DFT results

Within r²SCAN, GaSb [#119] is found to have a density of 6.78 g/cm³, an energy above competing phases of 304 meV/atom, a cohesive energy of 2.62 eV/atom and a states at Fermi level of 0.36 per eV per atom. As measured, GaSb (F-43m) has a cohesive energy of 2.96 eV per atom (heats of formation). As measured, GaSb (zincblende, F-43m) has a density of 5.62 g/cm³.
Within HSEsol, Cs2LiTlF6 [Fm-3m] is found to have a computed band gap of 5.62 eV.
BiIS [#62] was studied in a calculation of effective masses (r²SCAN on HSE06+D3's structure, without spin-orbit coupling), where its mean hole mass equals 0.93 mₑ, its density-of-states mass of the electrons equals 1.09 mₑ, its electron mass in the lightest direction equals 0.25 mₑ, its electron mass in the heaviest direction equals 1.13 mₑ, its electrons' distance to the next band at their edge equals 0.10 eV and its density-of-states mass of the holes equals 3.03 mₑ.
Within HSE06, Bi2Cl3Cs3I6 [#164] is found to have a computed least direct gap of 2.79 eV. Experimentally, Bi2Cl3Cs3I6 (P-3m1) has an optical gap of 2.07 eV.